First-principles data

3C-silicon carbide (space group F4̄3m) / DFT-PBEsol / volume of the unit cell (8 atoms) 83.80 Å³
MnV₅O₁₂ (space group Amm2) / r2SCANh / volume of the unit cell 346.7 Å³ / number of formula units Z 2
Ga₂Al₃Se₈ (space group C2/m) / MACE-MPA-0 (machine-learned potential) / volume of the unit cell 592.3 Å³ / number of formula units Z 2
Ni2CuAl2 (space group P3m1) / EAM (force field) / volume of the unit cell 75.13 Å³ / number of atoms in the cell 5 / volume per atom 15.03 Å³
Pb4Cd2Se5Te (space group P-3m1) / r2SCAN+SOC / volume of the unit cell 335.6 Å³ / number of atoms in the cell 12
zirconium silicate (space group R3̄m) / SevenNet-0+D3(BJ) (machine-learned potential) / volume of the unit cell (hexagonal axes, 36 atoms) 820.7 Å³ / volume per atom 22.80 Å³
Pb₂V₂O₅(SeO₃)₂ (space group P1̄) / DFT-PBEsol / volume of the unit cell 471.6 Å³ / number of formula units Z 2
Sr5Ag2O8 (space group I4/mmm) / DFT-r2SCAN / volume of the unit cell 449.4 Å³ / number of atoms in the cell 30 / volume per atom 14.98 Å³